DFT results

PBEsol run on tetragonal LaMgSn2 [#121], compare: mixture finished: band gap in PBEsol = 0.00 eV